{"formula": "MoAs2", "sg": "C2/m", "xc": "PBEsol+DMFT", "electronic heat capacity coefficient γ [mJ/(mol K²)]": 2.679}
{"formula": "X1-La2SiO5", "xc": "r2SCAN, quasi-harmonic to first order, at constant pressure, with the electrons' part, if any", "heat capacity at constant pressure at 300 K by r2SCAN [J/(mol K)]": 150.4}
{"formula": "Ag2HgGeTeSe3", "sg": "Cm", "xc": "r2SCAN+rVV10", "isochoric heat capacity (50 K) [J/(mol K)]": 98.4, "isochoric heat capacity (100 K) [J/(mol K)]": 152.8, "isochoric heat capacity (200 K) [J/(mol K)]": 184.8, "isochoric heat capacity (298 K) [J/(mol K)]": 192.8, "isochoric heat capacity (600 K) [J/(mol K)]": 197.6, "isochoric heat capacity (1000 K) [J/(mol K)]": 199.2}
{"formula": "BiSb3Te3", "sg": "R-3m", "xc": "r2SCAN+rVV10", "energy above hull [meV/atom]": 6, "cohesive energy [eV/atom]": 2.77, "states at Fermi level [per eV per atom]": 0.03, "unenhanced Sommerfeld coefficient [mJ/(mol K²)]": 0.42, "density [g/cm³]": 6.90, "formation energy with spin-orbit coupling [eV/atom]": -0.109}
{"formula": "Ga4N3P", "sg": "Cm", "xc": "PBEsol", "lowest optical phonon at the zone centre (negative if imaginary) [cm⁻¹]": 90.46, "mean linear thermal expansion coefficient at 300 K [10⁻⁶/K]": 4.813, "mean Grüneisen parameter at 300 K": 0.845, "heat capacity at constant pressure at 300 K [J/(mol K)]": 155.92, "entropy at 298.15 K [J/(mol K)]": 159.60}
{"formula": "MgTiRhIr", "sg": "F-43m", "xc": "r²SCAN", "energy above hull [meV/atom]": 0.0, "cohesive energy [eV/atom]": 5.59, "states at Fermi level [per eV per atom]": 0.07, "unenhanced Sommerfeld coefficient [mJ/(mol K²)]": 0.68, "density [g/cm³]": 10.5, "formation energy with spin-orbit coupling [eV/atom]": -0.840}
{"formula": "calcium neptunium phosphide (CaNpP2)", "sg": "R-3m", "xc": "r²SCAN", "energy above hull [meV/atom]": 7, "cohesive energy [eV/atom]": 4.72, "states at Fermi level [per eV per atom]": 0.30, "unenhanced Sommerfeld coefficient [mJ/(mol K²)]": 2.84, "density [g/cm³]": 5.86, "formation energy with spin-orbit coupling [eV/atom]": -1.414}
{"formula": "silver indium sulfide (AgInS2)", "sg": "R-3m", "xc": "r2SCAN, quasi-harmonic to first order, at constant pressure, with the electrons' part, if any", "heat capacity at constant pressure at 300 K by r2SCAN [J/(mol K)]": 98.8}
{"formula": "Co-Ir compound Co5Ir2", "sg": "C2/m", "xc": "r²SCAN", "energy above hull [meV/atom]": 36, "cohesive energy [eV/atom]": 5.38, "states at Fermi level [per eV per atom]": 0.76, "unenhanced Sommerfeld coefficient [mJ/(mol K²)]": 12.53, "density [g/cm³]": 13.25, "formation energy with spin-orbit coupling [eV/atom]": 0.034}
{"formula": "silver cadmium gallium sulfide (AgCd2GaS4)", "sg": "I-42m", "xc": "r²SCAN", "isochoric heat capacity (50 K) [J/(mol K)]": 68.0, "isochoric heat capacity (100 K) [J/(mol K)]": 117.6, "isochoric heat capacity (200 K) [J/(mol K)]": 167.2, "isochoric heat capacity (298 K) [J/(mol K)]": 183.2, "isochoric heat capacity (600 K) [J/(mol K)]": 195.2, "isochoric heat capacity (1000 K) [J/(mol K)]": 197.6}
{"formula": "strontium cadmium arsenide (Sr2CdAs2)", "sg": "Cmc2_1", "xc": "first-order quasi-harmonic phonons in HSE06 (with r2SCAN's k-mesh correction)", "mean linear thermal expansion at 300 K by HSE06 [10⁻⁶/K]": 14.6, "mean linear thermal expansion from 300 to 1000 K by HSE06 [10⁻⁶/K]": 14.9, "mean Grüneisen parameter at 300 K by HSE06": 1.29, "thermal pressure coefficient at 300 K by HSE06 [MPa/K]": 1.77, "Reuss bulk modulus at 300 K by HSE06 [GPa]": 39.1, "heat capacity at constant pressure at 300 K by HSE06 [J/(mol K)]": 123.0}
{"formula": "ordered Ga0.125Al0.875N", "sg": "Cm", "xc": "r²SCAN", "isochoric heat capacity (50 K) [J/(mol K)]": 1.2, "isochoric heat capacity (100 K) [J/(mol K)]": 6.4, "isochoric heat capacity (200 K) [J/(mol K)]": 20.0, "isochoric heat capacity (298 K) [J/(mol K)]": 30.4, "isochoric heat capacity (600 K) [J/(mol K)]": 43.4, "isochoric heat capacity (1000 K) [J/(mol K)]": 47.4}
{"formula": "calcium silicide (Ca5Si3)", "sg": "I4/mcm", "xc": "r²SCAN", "heat capacity at constant pressure at 300 K [J/(mol K)]": 192.0, "specific heat at 300 K [J/(g K)]": 0.673, "electrons part of heat capacity [J/(mol K)]": 1.6}
{"formula": "Nb-Pt-Ga compound Nb6PtGa", "sg": "I4/mmm", "xc": "r²SCAN", "energy above hull [meV/atom]": 118, "cohesive energy [eV/atom]": 6.16, "states at Fermi level [per eV per atom]": 0.85, "unenhanced Sommerfeld coefficient [mJ/(mol K²)]": 16.08, "density [g/cm³]": 9.89, "formation energy with spin-orbit coupling [eV/atom]": -0.271}
{"formula": "Co7Ag3", "sg": "Amm2", "xc": "PBEsol+DMFT", "electronic heat capacity coefficient γ [mJ/(mol K²)]": 276.3}
{"formula": "V-Ir-Pt compound V3Ir2Pt", "sg": "Imma", "xc": "r²SCAN", "energy above hull [meV/atom]": 32, "cohesive energy [eV/atom]": 6.25, "states at Fermi level [per eV per atom]": 0.74, "unenhanced Sommerfeld coefficient [mJ/(mol K²)]": 10.44, "density [g/cm³]": 14.64, "formation energy with spin-orbit coupling [eV/atom]": -0.596}
{"formula": "La-Ir-Ga compound La3Ir2Ga4", "sg": "C2/m", "xc": "r²SCAN", "energy above hull [meV/atom]": 75, "cohesive energy [eV/atom]": 4.92, "states at Fermi level [per eV per atom]": 0.68, "unenhanced Sommerfeld coefficient [mJ/(mol K²)]": 14.49, "density [g/cm³]": 8.88, "formation energy with spin-orbit coupling [eV/atom]": -0.762}
{"formula": "barium bismuth fluoride (Ba2BiF8)", "sg": "Imm2", "xc": "r²SCAN", "vibrational entropy (50 K) [J/(mol K)]": 42, "vibrational entropy (100 K) [J/(mol K)]": 118, "vibrational entropy (200 K) [J/(mol K)]": 251, "vibrational entropy (298 K) [J/(mol K)]": 345, "vibrational entropy (600 K) [J/(mol K)]": 528, "vibrational entropy (1000 K) [J/(mol K)]": 666}
{"formula": "amorphous Ta66N34", "xc": "r²SCAN", "remark": "a learned potential made the glass; some cells are partly ordered", "vibrational entropy at 300 K [k_B per atom]": 3.45, "zero-point energy [meV/atom]": 48.8}
{"formula": "Zr-Cu-Zn compound Zr2Cu5Zn12", "sg": "R-3m", "xc": "r²SCAN", "energy above hull [meV/atom]": 13, "cohesive energy [eV/atom]": 2.75, "states at Fermi level [per eV per atom]": 0.36, "unenhanced Sommerfeld coefficient [mJ/(mol K²)]": 16.1, "density [g/cm³]": 7.99}
{"formula": "yttrium platinum aluminum germanide (YPtAl4Ge2)", "sg": "R-3m", "xc": "r²SCAN", "energy above hull [meV/atom]": 0.0, "cohesive energy [eV/atom]": 4.74, "states at Fermi level [per eV per atom]": 0.18, "unenhanced Sommerfeld coefficient [mJ/(mol K²)]": 3.44, "density [g/cm³]": 5.73, "formation energy with spin-orbit coupling [eV/atom]": -0.747}
{"formula": "Sn2OF2", "sg": "C2/m", "xc": "r2SCAN+rVV10", "vibrational entropy (50 K) [J/(mol K)]": 24.0, "vibrational entropy (100 K) [J/(mol K)]": 61.5, "vibrational entropy (200 K) [J/(mol K)]": 121.0, "vibrational entropy (298 K) [J/(mol K)]": 163.0, "vibrational entropy (600 K) [J/(mol K)]": 245.0, "vibrational entropy (1000 K) [J/(mol K)]": 307.0}
{"formula": "lanthanum zinc silicide (La2Zn3Si)", "sg": "Fmmm", "xc": "r²SCAN", "energy above hull [meV/atom]": 26, "cohesive energy [eV/atom]": 3.36, "states at Fermi level [per eV per atom]": 0.62, "unenhanced Sommerfeld coefficient [mJ/(mol K²)]": 8.70, "density [g/cm³]": 6.11}
{"formula": "iron arsenide (FeAs)", "case": "(001) surface slab, approximately 9 Å thick", "xc": "PBEsol+DMFT", "remark": "not the ground state", "electronic heat capacity coefficient γ [mJ/(mol K²)]": 24.80}